First-principles data

At the r2SCAN+rVV10 level, monoclinic Rb₂Ag₂ZrSe₂S₂ in C2 shows a hole effective mass mh* at 8° to the [101̄] axis of 0.52 m_0, a hole effective mass mh* at 8° to the [101] axis of 0.76 m_0 and a hole effective mass along b of 10 m_0.